First-principles data

Compound & Space group & Method & Result \\
\hline
rhombohedral AuLaPd2 & R3m & PBEsol & unit cell volume (hexagonal axes, Z = 3) 250.4 Å³; volume per atom 20.87 Å³ \\
ZrRhGa & P-62m & r²SCAN & unit cell volume 152.0 Å³; number of atoms in the cell 9 \\
rhombohedral N5V4Zr & R-3m & PBE & unit cell volume (hexagonal axes, 30 atoms) 282.9 Å³ \\
TiTa2GeCN & P63mc & r²SCAN & unit cell volume (Z = 2) 151.6 Å³; volume per atom 12.63 Å³ \\
rhombohedral BiCuSeTe & R3m & r²SCAN & unit cell volume (hexagonal axes) 334.2 Å³; number of atoms in the cell 12 \\
orthorhombic MoPt2Ta & Cmmm & r²SCAN & unit cell volume 125.1 Å³; number of formula units Z 2 \\
cesium-I & - & PET-MAD-S 1.6 (machine-learned potential) & unit cell volume (2 atoms) 235.2 Å³ \\
tetragonal MoO6Sr2Zr & P4/mmm & MACE-MPA-0 (machine-learned potential) & unit cell volume (10 atoms) 141.9 Å³ \\